TcCo2Ga4 (R-3m), (01-15) surface | r²SCAN (remark: on (01−15), next to Co) | dissociation barrier of adsorbed CH₄ (r2SCAN) 1.03 eV | ΔE‡_diss from CH₄(g) (r²SCAN) 0.947 eV | r2SCAN transition-state energy for CH₄ dissociation 0.95 eV
Fm-3m Al(110) on Cmce BaB2Se6(001) | r²SCAN+rVV10 (remark: this method failed a lab check: work of separation) | work of separation (WoS) 0.69 J/m^2
orthorhombic Cs₂P₂SO₅ (Imm2), +2% biaxial strain in (001), no Poisson relaxation | r²SCAN | lowest zone-centre optic mode frequency (negative when imaginary) -50.22 cm-1 | average high-frequency dielectric constant 2.260 | direction-averaged n(0) 1.503
trigonal Ge₂Se₃ (P3̄m1) | r²SCAN | width of the energy window where the principal components of Re ε differ in sign 0.00 eV | chroma C* 1 | CIE 1976 lightness (L*) 70 | colour coordinate a* 1 | b* value -1 | minimum plasma frequency over polarization directions 4.17 eV
tetragonal vanadium antimonate (I4₁md) | r²SCAN | net magnetic moment μ 0.33 Bohr magnetons per atom
chalcopyrite GaAs₀.₅P₀.₅ (I4̄2d), P 2p, reference: CoP, in space group 62 | r²SCAN | VBM-referenced binding energy (BE) 128.10 eV | core-level binding energy shift -1.40 eV | initial-state shift -1.82 eV | core-hole screening contribution to the binding energy shift 0.42 eV
MgNi2Al9 (I41/amd) | r²SCAN | density of electronic states at ε_F 0.25 per eV per atom
cubic Bi₃Al₅O₁₂ (Ia3̄d) | r²SCAN | 6s orbital population per Bi atom (occupied states) 1.8 | Bi 6s-band center vs. VBM (occupied states) -8.11 eV | 6p orbital population per Bi atom (occupied states) 1.3 | Bi 6p-band center vs. VBM (occupied states) -4.20 eV | 3p orbital population per Al atom (occupied states) 0.7 | Al 3p-band center vs. VBM (occupied states) -4.48 eV